Simulation summary

Within DFT-r2SCAN, Pd12AlBi3 (P4/mmm) is found to have a ⟨ε2^inter⟩ (800–2500 nm) of 37.
Y₂Rh₅GeB₂ (#127) was studied in DFT-r2SCAN, where its ⟨ε2^inter⟩ (800–2500 nm) equals 34.
Sc₃Au₄Si₄ (#71) was studied in DFT-r2SCAN, where its ⟨ε2^inter⟩ (800–2500 nm) equals 23.
PdPt₂ (#139) was studied in DFT-r2SCAN, where its ⟨ε2^inter⟩ (800–2500 nm) equals 52.
Within DFT-r2SCAN, Ti3Ta2C4 (C2/m) is found to have a ⟨ε2^inter⟩ (800–2500 nm) of 28.
Hf4AgIn5 (P4/mmm) was studied in DFT-r2SCAN, where its ⟨ε2^inter⟩ (800–2500 nm) equals 22.
Within DFT-r2SCAN, Hf₆AuAl₂ (#189) is found to have a ⟨ε2^inter⟩ (800–2500 nm) of 22.
Ti₂Pt₃Si₄ (#64) was studied in DFT-r2SCAN, where its ⟨ε2^inter⟩ (800–2500 nm) equals 30.
Nb₂GeB (#194) was studied in DFT-r2SCAN, where its ⟨ε2^inter⟩ (800–2500 nm) equals 19.
Cs₃Sn₄Cl₁₂ (#229) was studied in r2SCAN+rVV10, where its ⟨ε2^inter⟩ (800–2500 nm) equals 0.06.
Within DFT-r2SCAN, Sr₂Pd₆Sb (#12) is found to have a ⟨ε2^inter⟩ (800–2500 nm) of 31.
FeNi4 (I4/m) was studied in DFT-r2SCAN, where its ⟨ε2^inter⟩ (800–2500 nm) equals 38.
Hf₂TaSi₂ (#127) was studied in DFT-r2SCAN, where its ⟨ε2^inter⟩ (800–2500 nm) equals 31.
IrAuZn (#129) was studied in DFT-r2SCAN, where its ⟨ε2^inter⟩ (800–2500 nm) equals 36.
LaGeI (#164) was studied in r2SCAN+rVV10, where its ⟨ε2^inter⟩ (800–2500 nm) equals 14.
Within r2SCAN+rVV10, Nb2PdSe6 (C2/m) is found to have a ⟨ε2^inter⟩ (800–2500 nm) of 8.5.
Within DFT-r2SCAN, Zr₉Pt₁₁ (#87) is found to have a ⟨ε2^inter⟩ (800–2500 nm) of 45.
Within DFT-r2SCAN, Ga12Al6Ge (R-3) is found to have a ⟨ε2^inter⟩ (800–2500 nm) of 96.
TaRhGa (#187) was studied in DFT-r2SCAN, where its ⟨ε2^inter⟩ (800–2500 nm) equals 9.8.
Within DFT-r2SCAN, YRu2B2 (Fddd) is found to have a ⟨ε2^inter⟩ (800–2500 nm) of 23.
Within DFT-r2SCAN, TiRhIr (#194) is found to have a ⟨ε2^inter⟩ (800–2500 nm) of 27.
Within r2SCAN+rVV10, Ba₂CaPd₃Bi₄ (#115) is found to have a ⟨ε2^inter⟩ (800–2500 nm) of 24.
Sc2AlB6 (Pbam) was studied in DFT-r2SCAN, where its ⟨ε2^inter⟩ (800–2500 nm) equals 31.
Within DFT-r2SCAN, Mg₂Pd₉Bi (#123) is found to have a ⟨ε2^inter⟩ (800–2500 nm) of 46.
MgIrSn₃ (#12) was studied in DFT-r2SCAN, where its ⟨ε2^inter⟩ (800–2500 nm) equals 40.
iron trialuminide (#63) was studied in DFT-r2SCAN, where its ⟨ε2^inter⟩ (800–2500 nm) equals 22.
Within DFT-r2SCAN, Cu₁₂Ga₃Al (#123) is found to have a ⟨ε2^inter⟩ (800–2500 nm) of 9.7.
SrIn₂Al₂ (#139) was studied in DFT-r2SCAN, where its ⟨ε2^inter⟩ (800–2500 nm) equals 17.
Within DFT-r2SCAN, RuPt (#166) is found to have a ⟨ε2^inter⟩ (800–2500 nm) of 87.
Within DFT-r2SCAN, Ba₂Pt₆ZnP (#166) is found to have a ⟨ε2^inter⟩ (800–2500 nm) of 29.
Ta₂Ni₉Ga (#123) was studied in DFT-r2SCAN, where its ⟨ε2^inter⟩ (800–2500 nm) equals 40.
Within DFT-r2SCAN, La₃Zn₃Ga₂ (#63) is found to have a ⟨ε2^inter⟩ (800–2500 nm) of 39.